DFT results

Ni₄Cu₃Zn in I4/mmm was studied in DFT (r2SCAN), where its cell volume (16 atoms) equals 176.7 Å³ and its volume per atom equals 11.04 Å³.